Mn2AlO6 (P-31m) by PBEsol+DMFT => maximum PM-phase persistent d-shell moment 2.498 μ_B, largest equal-time local magnetic moment of any d shell 2.842 μ_B
LiCoN (Pmn2_1), (010)-plane biaxial strain: +1.5% by PBEsol+DMFT => maximum PM-phase persistent d-shell moment 0.277 μ_B, largest equal-time local magnetic moment of any d shell 1.581 μ_B, quasiparticle mass enhancement factor m*/mb 1.474
ZrCoNiSi2 (I-4m2), +2% strain applied along the [001] axis by PBEsol+DMFT => maximum PM-phase persistent d-shell moment 0.376 μ_B, largest equal-time local magnetic moment of any d shell 1.383 μ_B, quasiparticle mass enhancement factor m*/mb 1.454
Heusler NbCo2Al (Fm-3m) by PBEsol+DMFT => maximum PM-phase persistent d-shell moment 0.579 μ_B, largest equal-time local magnetic moment of any d shell 1.709 μ_B, quasiparticle mass enhancement factor m*/mb 2.085
Au2NiSn (R3m), strained +5.4% in shear between [1-100] and [0001] by PBEsol+DMFT => maximum PM-phase persistent d-shell moment 0.166 μ_B, largest equal-time local magnetic moment of any d shell 0.974 μ_B, quasiparticle mass enhancement factor m*/mb 1.460
ErNiC2 (Amm2) by PBEsol+DMFT => maximum PM-phase persistent d-shell moment 0.044 μ_B, largest equal-time local magnetic moment of any d shell 1.061 μ_B
Sc3FeSn (Pm-3m) by PBEsol+DMFT => maximum PM-phase persistent d-shell moment 0.126 μ_B, largest equal-time local magnetic moment of any d shell 1.627 μ_B, quasiparticle mass enhancement factor m*/mb 1.079
CaMn2P2 (P-3m1) by PBEsol+DMFT => maximum PM-phase persistent d-shell moment 1.709 μ_B, largest equal-time local magnetic moment of any d shell 2.513 μ_B, quasiparticle mass enhancement factor m*/mb 3.547
CrPd6Au2 (C2/m) by PBEsol+DMFT => maximum PM-phase persistent d-shell moment 4.223 μ_B, largest equal-time local magnetic moment of any d shell 4.327 μ_B
LaCo2SiP (I4mm), (100) surface, 3.9 Å film by PBEsol+DMFT => maximum PM-phase persistent d-shell moment 0.204 μ_B, largest equal-time local magnetic moment of any d shell 1.386 μ_B, quasiparticle mass enhancement factor m*/mb 1.363
Mn2FePt9 (P-3m1) by PBEsol+DMFT => maximum PM-phase persistent d-shell moment 4.008 μ_B, largest equal-time local magnetic moment of any d shell 4.109 μ_B
MnRh2Sn (I4/mmm) by PBEsol+DMFT => maximum PM-phase persistent d-shell moment 3.939 μ_B, largest equal-time local magnetic moment of any d shell 4.040 μ_B
LuCoC2 (Amm2), +2.25% shear strain between [001] and [010] by PBEsol+DMFT => maximum PM-phase persistent d-shell moment 0.113 μ_B, largest equal-time local magnetic moment of any d shell 1.420 μ_B, quasiparticle mass enhancement factor m*/mb 1.258
NbAu2 (P6/mmm), (0001)-plane biaxial strain: +1% by PBEsol+DMFT => maximum PM-phase persistent d-shell moment 0.100 μ_B, largest equal-time local magnetic moment of any d shell 1.774 μ_B, quasiparticle mass enhancement factor m*/mb 1.122
Sn2VS3Se3 (P3m1), at 1 GPa by PBEsol+DMFT => maximum PM-phase persistent d-shell moment 1.136 μ_B, largest equal-time local magnetic moment of any d shell 2.011 μ_B, quasiparticle mass enhancement factor m*/mb 2.033
orthorhombic CuGeO3 (Pmma), strained +4.5% in shear between [001] and [100] by PBEsol+DMFT => maximum PM-phase persistent d-shell moment 0.899 μ_B, largest equal-time local magnetic moment of any d shell 0.957 μ_B